DFT results

HfP₂O₆Cl₂ in #164
functional: r2SCAN+rVV10
V/N: 16 A^3/atom

barium tin sulfide Ba₄SnS₅ in #87
functional: r2SCAN+rVV10
mass per unit volume: 4.43 g/cc
crystal binding energy relative to isolated atoms: 4.79 eV atom⁻¹

Im-3m Li(110) on Cmce KO(111)
functional: r2SCAN+rVV10
shortest nearest-neighbour distance across the interface: 3.61 Å
interface dipole Δ: 1.21 eV

ZrNbAl in I4/mmm
functional: r2SCAN
interband imaginary permittivity ε″ at 3 eV: 17
interband imaginary permittivity ε″ at 5 eV: 8.6